Simulation summary

When CaAgZn10 (#47) is calculated with DFT (r2SCAN), the width of the photon-energy range with hyperbolic dispersion is 0.00 eV and the mean interband ε″ (800–2500 nm) is 51. We ran DFT (r2SCAN) on Ag9Zn2Ga (#123) and found that its unscreened free-electron (Drude) plasma energy is 7.81 eV, its lowest bare plasma energy over all polarisations is 7.56 eV, its plasmonic figure of merit −ε′/ε″ at 633 nm is 2.7, its solar absorptance of an opaque sample is 14 %, its daylight transmission at 10 nm thickness is 39 % and its width of the photon-energy range with hyperbolic dispersion is 0.00 eV. When HgZnS2 (#156) is calculated with DFT-LDA, the θ_D from the mean sound velocity is 231.9 K. When Ti4NbN5 (#87) is calculated with DFT (r2SCAN), the Allen-Dynes logarithmic average frequency ω_ln calculated with the r2SCAN functional is 28.1 meV, the defect-free London length λ_L with the r2SCAN functional is 41 nm, the ξ_clean (r²SCAN) is 35 nm, the superconducting gap variation over the Fermi surface (r2SCAN) is 75 % and the λ_ep⟨(ħω)²⟩ with the r²SCAN functional is 1100 meV². We ran DFT (r2SCAN) on TaNbW14 (Cmmm) and found that its mean interband ε″ (800–2500 nm) is 28. When NbPd2Ge3 (Pmc21) is calculated with DFT (r2SCAN), the real dielectric function ε_1(633 nm) is 3.5 and the ε″(633 nm) is 21. When Ti2InN (11-20) (#166) (6.1 Å slab) is calculated with DFT (r2SCAN), the average distance from each atom to its closest neighbor is 2.237 Å, the slab thickness between the outermost nuclei is 4.881 Å and the shortest interatomic distance is 1.948 Å. We ran RPA@r2SCAN on Pt4Al3Ga (Im-3m) (remark: doubtful: the cell and its end members may not have kept one structure) and found that its PtAl–PtGa mixing energy (Pm-3m endmembers as reference) is 3.607 meV atom⁻¹.